1. Ga2Sn in No. 194: DFT-r2SCAN imaginary part of the dielectric constant due to interband transitions at 0.5 eV 224, imaginary part of the dielectric constant due to interband transitions at 0.75 eV 136, imaginary part of the dielectric constant due to interband transitions at 1 eV 94, imaginary part of the dielectric constant due to interband transitions at 1.25 eV 63, imaginary part of the dielectric constant due to interband transitions at 1.5 eV 40, imaginary part of the dielectric constant due to interband transitions at 2 eV 15
2. YCu4P3 in No. 129: DFT-r2SCAN mean ε2 over 800–2500 nm (interband only, no Drude term) 11